Computed values

Compound  Symmetry  Theory  Remark  Result
BiGa3Te2  I4/mmm  r2SCAN+rVV10  -  net magnetic moment 0.00 μB per formula unit
Cu3MoO6  R3c  r2SCAN meta-GGA  -  total magnetic moment per formula unit 1.0 μB
As18H16S22  P1  r2SCAN+rVV10  -  magnetic moment per formula unit 0.00 μB
MgFeSn2O6  P1  r2SCAN+U  -  magnetic moment 0.00 μB/formula unit
AsIr  Pnma  r2SCAN meta-GGA  -  net magnetic moment 0.00 μB/formula unit
B4CaOs4  P4_2/n  DFT (PBE)  -  total magnetic moment 0.00 μB per formula unit
N2NbTa  P-6m2  r2SCAN meta-GGA  -  net moment 0.00 μB/formula unit
Ba2CrInO5  Ima2  PBE+U  -  net moment per formula unit 0.00 μB
MnRu3W2  P4/mmm  DFT (PBEsol)  not the ground state; doubtful  net magnetic moment 0.55 μB per formula unit
Fe6PtPd  Cm  HSE06 hybrid DFT  another spin order may be lower  net magnetic moment 19.16 μB per formula unit
InKS2  P6_3/mmc  r2SCAN+rVV10  -  magnetic moment 0.00 μB/formula unit
Br6CsRuTl  F-43m  TM  another spin order may be lower  total magnetic moment 2.00 μB/formula unit